Computed values

HgCdAl4O8 (F-43m); r²SCAN; total spin moment per formula unit: 0.00 μB
MgZnGe (P4/nmm); r2SCAN+rVV10; net moment: 0.00 μB/formula unit